1. PdTeBr2 (space group P-1): r²SCAN+rVV10 shifted to the HSE06 gap refractive index at long wavelengths 3.33, electronic permittivity 11.1, refractive index at 589 nm 4.52, birefringence at long wavelengths 0.643, birefringence at 589 nm 1.244, onset of direct absorption at 1 per μm 1.60 eV
2. ordered Mg0.5Cd0.5Se (space group I-42d): r²SCAN+rVV10 shifted to the HSE06 gap refractive index at long wavelengths 2.26, electronic permittivity 5.13, refractive index at 589 nm 2.41, birefringence at long wavelengths 0.008, birefringence at 589 nm 0.009, onset of direct absorption at 1 per μm 2.60 eV
3. C7H14BiNO2S2 (space group P21): r²SCAN+rVV10 shifted to the HSE06 gap refractive index at long wavelengths 1.89, electronic permittivity 3.57, refractive index at 589 nm 1.95, birefringence at long wavelengths 0.049, birefringence at 589 nm 0.050, Abbe number 21
4. ScB12H12 (space group C2/c): r²SCAN shifted to the HSE06 gap refractive index at long wavelengths 1.84, electronic permittivity 3.40, refractive index at 589 nm 1.90, birefringence at long wavelengths 0.058, birefringence at 589 nm 0.086, onset of direct absorption at 1 per μm 2.40 eV
5. RbTlCuBr4 (space group P-1): r²SCAN+rVV10 shifted to the HSE06 gap refractive index at long wavelengths 2.19, electronic permittivity 4.77, refractive index at 589 nm 2.52, birefringence at long wavelengths 0.360, birefringence at 589 nm 1.658, onset of direct absorption at 1 per μm 1.67 eV
6. CsAu3Te2 (space group P-3m1): r²SCAN shifted to the HSE06 gap+SOC refractive index at long wavelengths 2.68, electronic permittivity 7.20, refractive index at 589 nm 3.03, birefringence at long wavelengths 0.038, birefringence at 589 nm 0.062, onset of direct absorption at 1 per μm 2.47 eV
7. Pb3K2Br8 (space group C2/m): r²SCAN shifted to the HSE06 gap+SOC refractive index at long wavelengths 1.98, electronic permittivity 3.90, refractive index at 589 nm 2.07, birefringence at long wavelengths 0.018, birefringence at 589 nm 0.025, Abbe number 13
8. C12H20O5 (space group C2): r²SCAN+rVV10 shifted to the HSE06 gap refractive index at long wavelengths 1.61, electronic permittivity 2.60, refractive index at 589 nm 1.63, birefringence at long wavelengths 0.101, birefringence at 589 nm 0.111, Abbe number 54
9. Na5CoO5C (space group P2): r²SCAN+U shifted to the HSE06 gap refractive index at long wavelengths 1.72, electronic permittivity 2.95, refractive index at 589 nm 1.82, birefringence at long wavelengths 0.125, birefringence at 589 nm 0.220, Abbe number 6.8
10. CdCa4Se5 (space group R-3m): r²SCAN+rVV10 shifted to the HSE06 gap refractive index at long wavelengths 2.38, electronic permittivity 5.66, refractive index at 589 nm 2.52, birefringence at long wavelengths 0.011, birefringence at 589 nm 0.011, Abbe number 13
11. ZrK2I6 (space group R-3): r²SCAN+rVV10 shifted to the HSE06 gap refractive index at long wavelengths 2.13, electronic permittivity 4.54, refractive index at 589 nm 2.34, birefringence at long wavelengths 0.023, birefringence at 589 nm 0.065, onset of direct absorption at 1 per μm 2.76 eV
12. BiLaS3 (space group P21/m): r²SCAN shifted to the HSE06 gap+SOC refractive index at long wavelengths 3.13, electronic permittivity 9.80, refractive index at 589 nm 3.74, birefringence at long wavelengths 0.124, birefringence at 589 nm 0.204, onset of direct absorption at 1 per μm 1.39 eV
13. ScBiO3 (space group Pnma): r²SCAN shifted to the HSE06 gap refractive index at long wavelengths 2.26, electronic permittivity 5.10, refractive index at 589 nm 2.33, birefringence at long wavelengths 0.059, birefringence at 589 nm 0.070, Abbe number 23
14. C9H16O5Si2 (space group C2/c): r²SCAN+rVV10 shifted to the HSE06 gap refractive index at long wavelengths 1.60, electronic permittivity 2.55, refractive index at 589 nm 1.61, birefringence at long wavelengths 0.050, birefringence at 589 nm 0.053, Abbe number 69
15. Na2CeCO7P (space group P21/m): r²SCAN+U shifted to the HSE06 gap refractive index at long wavelengths 1.55, electronic permittivity 2.40, refractive index at 589 nm 1.56, birefringence at long wavelengths 0.072, birefringence at 589 nm 0.075, Abbe number 72
16. ThAgTlSe3 (space group Cmcm): r²SCAN+rVV10 shifted to the HSE06 gap refractive index at long wavelengths 2.81, electronic permittivity 7.91, refractive index at 589 nm 3.13, birefringence at long wavelengths 0.118, birefringence at 589 nm 0.149, onset of direct absorption at 1 per μm 2.66 eV
17. Cu2EuBaSe2F2 (space group P4mm): r²SCAN shifted to the HSE06 gap refractive index at long wavelengths 2.30, electronic permittivity 5.28, refractive index at 589 nm 2.44, birefringence at long wavelengths 0.127, birefringence at 589 nm 0.180, onset of direct absorption at 1 per μm 2.46 eV
18. scheelite-type VErO4: r²SCAN shifted to the HSE06 gap refractive index at long wavelengths 2.18, electronic permittivity 4.73, refractive index at 589 nm 2.24, birefringence at long wavelengths 0.125, birefringence at 589 nm 0.139, Abbe number 24
19. MnPSe3 (space group C2/m): r²SCAN+rVV10 shifted to the HSE06 gap refractive index at long wavelengths 2.69, electronic permittivity 7.23, refractive index at 589 nm 2.95, birefringence at long wavelengths 0.437, birefringence at 589 nm 0.590, onset of direct absorption at 1 per μm 2.40 eV
20. RaSr3F8 (space group Pm-3m): r²SCAN shifted to the HSE06 gap refractive index at long wavelengths 1.48, electronic permittivity 2.20, refractive index at 589 nm 1.49, Abbe number 100, onset of direct absorption at 1 per μm 8.54 eV, computed onset above band gap 0.45 eV
21. YNb3(PO4)6 (space group R3): r²SCAN shifted to the HSE06 gap refractive index at long wavelengths 1.77, electronic permittivity 3.12, refractive index at 589 nm 1.81, birefringence at long wavelengths 0.014, birefringence at 589 nm 0.016, Abbe number 24
22. Nb6LaK2Cl18 (space group R-3): r²SCAN shifted to the HSE06 gap refractive index at long wavelengths 2.45, electronic permittivity 6.01, birefringence at long wavelengths 0.086, birefringence at 589 nm 2.948, onset of direct absorption at 1 per μm 0.94 eV
23. PtRb2SeS (space group Imm2): r²SCAN+rVV10 shifted to the HSE06 gap refractive index at long wavelengths 2.30, electronic permittivity 5.29, refractive index at 589 nm 2.46, birefringence at long wavelengths 0.590, birefringence at 589 nm 0.762, onset of direct absorption at 1 per μm 2.92 eV
24. Ni3P2O8 (space group Cmce): r²SCAN+U shifted to the HSE06 gap refractive index at long wavelengths 1.83, electronic permittivity 3.34, refractive index at 589 nm 1.85, birefringence at long wavelengths 0.023, birefringence at 589 nm 0.024, Abbe number 49